We ran r²SCAN on BiCrGaO$_{6}$ (space group P4$_{2}$nm) (T/K = 600) and found that its upper cut-off frequency enclosing 50% of the integrated spectral thermal conductivity κ(ω) for 100 nm grains is 85 cm-1 and its upper cut-off frequency enclosing 90% of the integrated spectral thermal conductivity κ(ω) for 100 nm grains is 226 cm-1.